First-principles data

Compound & Space group & Method & E_above_hull [meV/atom] & Crystal binding energy relative to isolated atoms [eV per atom] & Density [g/cm3] & ΔH$_f$ (incl. SOC) [eV per atom] \\
\hline
NaIn$_2$PaSe$_4$ & #10 & r2SCAN+rVV10 & 102 & 4.05 & 5.93 & -1.048 \\